According to r²SCAN, tetragonal ZnHfN$_2$ (space group I4$_1$/amd) has a B$_0$ of 190 GPa.
According to HISS, trigonal PdCuNiSn$_2$ (space group P3m1) has a B$_0$ of 123 GPa.
At the r2SCAN+U level, CuV6O15 (space group P1) shows a B$_0$ of 89 GPa.
According to r²SCAN, TlEuMo2O8 (space group Pbcn) has a B$_0$ of 38 GPa.